PBEsol gives ordered CsMg0.5Zn0.5As0.75P0.25 (space group Fmm2, no. 42) a ΔEf of -0.55 eV per atom. r²SCAN+U gives Mn2Cs3O4 (space group P2_1/c, no. 14) a ΔEf of -1.75 eV per atom. HSE06 predicts that orthorhombic lanthanum tantalate has a ΔEf of -3.40 eV per atom. r²SCAN+rVV10 gives La6SeCl8 (space group R-3, no. 148) a ΔEf of -2.30 eV per atom. r²SCAN gives monoclinic indium vanadate (space group C2/m, no. 12) a ΔEf of -2.26 eV per atom. rev-vdW-DF2 predicts that chalcopyrite FeAgSe2 (space group I-42d, no. 122) has a ΔEf of -0.12 eV per atom. r²SCAN+rVV10 predicts that PuThBr6 (space group R-3, no. 148) has a ΔEf of -1.86 eV per atom. HSE06 predicts that Ta2HfW3 (space group Cmmm) has a ΔEf of 0.08 eV per atom. HSE06 predicts that B11 AuTi (space group P4/nmm, no. 129) has a ΔEf of -0.42 eV per atom. r²SCAN gives lanthanum oxide (space group R-3c, no. 167) a ΔEf of -3.63 eV per atom. As measured, La2O3 (P-3m1) has a formation enthalpy of -1794.1 kJ/mol (298 K). HSE06 predicts that In2Al4P5Sb (space group P3m1) (remark: doubtful: it includes the strain energy of another functional's geometry) has a ΔEf of -0.48 eV per atom. r²SCAN predicts that SnLa4Mg3 (space group R-3m, no. 166) has a ΔEf of -0.33 eV per atom. r²SCAN+rVV10 predicts that TcLiO2F4 (space group P-42_1m, no. 113) has a ΔEf of -2.27 eV per atom. r²SCAN+rVV10 gives ZrCe2Rb3S6 (space group C2/m, no. 12) a ΔEf of -1.96 eV per atom. r²SCAN+rVV10 gives KBaBiB2O6 (space group C2/m, no. 12) a ΔEf of -2.44 eV per atom. r²SCAN predicts that a configurationally random alloy of PdTe0.5Sb0.5 (space group P6_3/mmc, no. 194) has a ΔEf of -0.39 eV per atom. r²SCAN predicts that GaTh (space group Pnma, no. 62) has a ΔEf of -0.60 eV per atom. rev-vdW-DF2 predicts that BaTeF6 (space group C2/m, no. 12) has a ΔEf of -2.65 eV per atom. r²SCAN gives Nb2HfO5 (space group P-1, no. 2) a ΔEf of -2.99 eV per atom. r²SCAN+U gives TiCr2O5 (space group C2/c, no. 15) a ΔEf of -2.67 eV per atom. r²SCAN predicts that Ga2LuLaO6 (space group C2/c, no. 15) has a ΔEf of -2.98 eV per atom. r²SCAN gives Sn2Pd2Ba (space group P2_1/m, no. 11) a ΔEf of -0.75 eV per atom. r²SCAN predicts that CuNaTe (space group P4/nmm, no. 129) has a ΔEf of -0.58 eV per atom. TM gives ordered CdS0.4Se0.4Te0.2 (space group R3m, no. 160) (remark: doubtful: it includes the strain energy of another functional's geometry) a ΔEf of -0.48 eV per atom. r²SCAN predicts that Pd2LaSb (space group Fm-3m, no. 225) has a ΔEf of -0.86 eV per atom. r²SCAN predicts that Mg3Hf2NbN6 (space group C2/m) has a ΔEf of -1.50 eV per atom. HSE06 gives ilmenite-type NaNbO3 (space group R-3) a ΔEf of -2.60 eV per atom. Experimentally, NaNbO3 (Pbcm) has a formation enthalpy of -1315.9 kJ/mol (298 K). r²SCAN+rVV10 predicts that Ca3SiO4I2 (space group P-1, no. 2) has a ΔEf of -2.90 eV per atom. r²SCAN+rVV10 predicts that Ca8As5I (space group I-4, no. 82) has a ΔEf of -1.46 eV per atom. r²SCAN gives a configurationally random alloy of ScMg0.233Al0.767 (space group Pm-3m, no. 221) a ΔEf of -0.39 eV per atom. r²SCAN predicts that Sn2V3Ti3 (space group R32, no. 155) has a ΔEf of -0.22 eV per atom. r²SCAN gives Al3Cu2NiZr3 (space group P-62m, no. 189) a ΔEf of -0.57 eV per atom.